compound  space group  system  method  electronic heat capacity coefficient γ [mJ/(mol K²)]
Ti4AlC2O  Amm2  -  PBEsol+DMFT  8.456
PdAu  C2/m  -  PBEsol+DMFT  1.582
TaPd5  P2/m  -  PBEsol+DMFT  6.648
WNi2  Cmcm  -  PBEsol+DMFT  6.432
ordered Y2Zr0.5Ti0.5Zn3  C2/m  -  PBEsol+DMFT  25.674
RhNiZn2  Fm-3m  (110) surface, 4.1 Å film  PBEsol+DMFT  14.052
Ti3Ru  Fm-3m  (110) surface, 4.4 Å film  PBEsol+DMFT  35.608
HfNiSi2  P21/m  -  PBEsol+DMFT  1.660
Fe3GaAl2  P4/mmm  -3.6% biaxial strain in the (001) plane  PBEsol+DMFT  35.766
Ni2Cu3Au3  P2/m  lattice fixed to that of Pt2Cu3Au3  PBEsol+DMFT  25.000
(100) CrSnO4 surface  I-4m2  t_film = 3.8 Å  PBEsol+DMFT  93.54
Ti2Ta5  R-3m  -1% uniaxial strain along [11-20]  PBEsol+DMFT  32.144
YFe2NiGa4  R-3m  -  PBEsol+DMFT  36.552
Ni2AuCu  P4/mmm  -  PBEsol+DMFT  37.884
(10-10) WCo4Al surface  P-3m1  t_film = 12.0 Å  PBEsol+DMFT  46.860
NbPt5Zn2  I4/mmm  biaxially strained by -3% in the (001) plane  PBEsol+DMFT  6.536